Q: What does r²SCAN+SOC give for Si$_3$Ge$_7$ (R3m, #160)?
A: The unit cell volume (hexagonal axes) is 657.8 Å³ and the number of formula units Z is 3.

Task: estimate the DFT (PBE) result for ErZrFe$_2$Zn (P4$_2$/mnm, #136).
Answer: unit cell volume 352.2 Å³ and number of atoms in the cell 20